Computed values

Calculations on FeTi₄ (space group No. 87) with DFT-r2SCAN yield an elastic constant (C16) of 23.8 GPa.

Calculations on Ag₂BaGe₂ (space group No. 139) with DFT-r2SCAN yield an elastic constant (C11) of 110 GPa, an elastic constant (C12) of 29.4 GPa, an elastic constant (C13) of 48.5 GPa, an elastic constant (C33) of 101 GPa, an elastic constant (C44) of 42.9 GPa and an elastic constant (C66) of 28.0 GPa.

With r²SCAN+rVV10, we obtain for C₉H₁₃ClN₂O₂ (space group No. 2) an elastic constant (C44) of 9.2 GPa, an elastic constant (C55) of 1.1 GPa, an elastic constant (C66) of 3.1 GPa, an elastic constant (C14) of -0.6 GPa, an elastic constant (C15) of -0.7 GPa and an elastic constant (C16) of 0.4 GPa.

With DFT-r2SCAN, we obtain for Pd2ScF8 (space group C2/m) an elastic constant (C46) of 1.4 GPa.

With DFT-r2SCAN, we obtain for CdF₆Pt (space group No. 148) an elastic constant (C15) of -7.5 GPa.

With DFT-r2SCAN, we obtain for SrMg2Cu (space group Cmcm) an elastic constant (C44) of 17.3 GPa, an elastic constant (C55) of 34.0 GPa and an elastic constant (C66) of 25.5 GPa.

With DFT-r2SCAN, we obtain for B₂Ni₂Ta (space group No. 139) an elastic constant (C11) of 487 GPa, an elastic constant (C12) of 221 GPa, an elastic constant (C13) of 180 GPa, an elastic constant (C33) of 548 GPa, an elastic constant (C44) of 195 GPa and an elastic constant (C66) of 234 GPa.

With DFT-r2SCAN, we obtain for Ta3Mo2Pt (space group P4/mmm) an elastic constant (C11) of 399 GPa, an elastic constant (C12) of 189 GPa, an elastic constant (C13) of 153 GPa, an elastic constant (C33) of 418 GPa, an elastic constant (C44) of 63.1 GPa and an elastic constant (C66) of 64.5 GPa.

Calculations on Sr8In2P (space group C2/m) with DFT-r2SCAN yield an elastic constant (C11) of 23.1 GPa, an elastic constant (C12) of 14.7 GPa, an elastic constant (C13) of 14.7 GPa, an elastic constant (C22) of 30.4 GPa, an elastic constant (C23) of 10.6 GPa and an elastic constant (C33) of 22.2 GPa.

With DFT-r2SCAN, we obtain for Ti2ON2 (space group P1) an elastic constant (C24) of 0.0 GPa, an elastic constant (C25) of -0.7 GPa, an elastic constant (C26) of -2.3 GPa, an elastic constant (C34) of -3.5 GPa, an elastic constant (C35) of 0.3 GPa and an elastic constant (C36) of 0.7 GPa.

With r²SCAN+rVV10, we obtain for t-Bi₂Pt an elastic constant (C11) of 109 GPa, an elastic constant (C12) of 46.4 GPa, an elastic constant (C13) of 38.9 GPa, an elastic constant (C33) of 58.7 GPa, an elastic constant (C44) of 17.7 GPa and an elastic constant (C15) of -8.1 GPa.

With r²SCAN+rVV10, we obtain for Rb₂S₇Sb₄ (space group No. 2) an elastic constant (C45) of -1.2 GPa, an elastic constant (C46) of 3.5 GPa and an elastic constant (C56) of 0.1 GPa.

With DFT-r2SCAN, we obtain for F₄Fr₂O₂Te (space group No. 12) an elastic constant (C11) of 42.7 GPa, an elastic constant (C12) of 20.9 GPa, an elastic constant (C13) of 13.4 GPa, an elastic constant (C22) of 41.0 GPa, an elastic constant (C23) of 14.6 GPa and an elastic constant (C33) of 27.1 GPa.

With r²SCAN+rVV10, we obtain for AlGaSe₃TeZn (space group No. 1) an elastic constant (C24) of -5.2 GPa, an elastic constant (C25) of -0.3 GPa, an elastic constant (C26) of 2.8 GPa, an elastic constant (C34) of -4.5 GPa, an elastic constant (C35) of -4.0 GPa and an elastic constant (C36) of 0.1 GPa.

Calculations on Sc2V2O7 (space group P-1) with r²SCAN+U yield an elastic constant (C44) of 61.2 GPa, an elastic constant (C55) of 62.4 GPa, an elastic constant (C66) of 50.3 GPa, an elastic constant (C14) of 4.8 GPa, an elastic constant (C15) of -2.0 GPa and an elastic constant (C16) of -23.5 GPa.

With DFT-r2SCAN, we obtain for NiSc₄Zr (space group No. 123) an elastic constant (C11) of 129 GPa, an elastic constant (C12) of 27.0 GPa, an elastic constant (C13) of 54.9 GPa, an elastic constant (C33) of 85.8 GPa, an elastic constant (C44) of 41.4 GPa and an elastic constant (C66) of 17.0 GPa.

With DFT-r2SCAN, we obtain for CdCu₂S₂SiTe₂ (space group No. 42) an elastic constant (C11) of 101 GPa, an elastic constant (C12) of 31.5 GPa, an elastic constant (C13) of 55.0 GPa, an elastic constant (C22) of 112 GPa, an elastic constant (C23) of 47.2 GPa and an elastic constant (C33) of 81.2 GPa.

With DFT-r2SCAN, we obtain for Mg₃Mn₂Y₄ (space group No. 10) an elastic constant (C44) of 35.8 GPa, an elastic constant (C55) of 31.1 GPa, an elastic constant (C66) of 18.9 GPa, an elastic constant (C15) of 0.4 GPa, an elastic constant (C25) of 1.8 GPa and an elastic constant (C35) of -1.8 GPa.

Calculations on Cr3MnB4 (space group Pmm2) with DFT-r2SCAN yield an elastic constant (C44) of 220 GPa, an elastic constant (C55) of 225 GPa and an elastic constant (C66) of 273 GPa.

Calculations on C₅H₄BrNO (space group No. 33) with r²SCAN+rVV10 yield an elastic constant (C44) of 6.2 GPa, an elastic constant (C55) of 1.2 GPa and an elastic constant (C66) of 4.9 GPa.

Calculations on Sr8SnBi5 (space group I-4) with r²SCAN+rVV10 yield an elastic constant (C11) of 66.0 GPa, an elastic constant (C12) of 12.1 GPa, an elastic constant (C13) of 14.1 GPa, an elastic constant (C33) of 68.8 GPa, an elastic constant (C44) of 15.2 GPa and an elastic constant (C66) of 13.0 GPa.

With DFT-r2SCAN, we obtain for naldrettite (Pd₂Sb) an elastic constant (C44) of 43.9 GPa, an elastic constant (C55) of 52.2 GPa and an elastic constant (C66) of 49.9 GPa.

Calculations on AsInSeZn (space group No. 160) with r²SCAN+rVV10 and r²SCAN yield an elastic constant (C11) of 105 GPa, an elastic constant (C12) of 42.5 GPa, an elastic constant (C13) of 36.6 GPa, an elastic constant (C33) of 113 GPa, an elastic constant (C44) of 23.7 GPa and an elastic constant (C14) of -9.4 GPa.

Calculations on CsO₁₂P₄Sm (space group No. 14) with DFT-r2SCAN yield an elastic constant (C44) of 50.2 GPa, an elastic constant (C55) of 34.9 GPa, an elastic constant (C66) of 41.5 GPa, an elastic constant (C15) of -7.5 GPa, an elastic constant (C25) of -15.0 GPa and an elastic constant (C35) of -7.1 GPa.